{"formula": "GaP", "case": "substitutional oxygen impurity at the phosphorus site neighboring a substitutional sulfur impurity at the phosphorus site", "xc": "r2SCAN", "lowest total energy found for defects 5.45 Å apart minus that of the nearest pair in the +2 charge state [eV]": 0.06}
{"formula": "2H-MoS2", "sg": "P63/mmc", "case": "substitutional nitrogen impurity at the sulfur site neighboring a substitutional tantalum impurity at the molybdenum site", "xc": "r2SCAN", "lowest total energy found for defects 3.98 Å apart minus that of the nearest pair in the -2 charge state [eV]": -0.08, "lowest total energy found for defects 4.61 Å apart minus that of the nearest pair in the -2 charge state [eV]": -0.36, "lowest total energy found for defects 5.08 Å apart minus that of the nearest pair in the -2 charge state [eV]": -0.06}
{"formula": "AlN", "case": "substitutional gallium impurity at the aluminum site neighboring a substitutional hafnium impurity at the aluminum site", "xc": "r2SCAN", "lowest total energy found for defects 4.37 Å apart minus that of the nearest pair in the +1 charge state [eV]": -0.01}
{"formula": "rhombohedral AlLaO3", "case": "substitutional strontium impurity at the lanthanum site neighboring a lanthanum vacancy", "xc": "r2SCAN", "lowest total energy found for defects 5.36 Å apart minus that of the nearest pair in the -4 charge state [eV]": -0.06, "lowest total energy found for defects 5.37 Å apart minus that of the nearest pair in the -4 charge state [eV]": -0.07}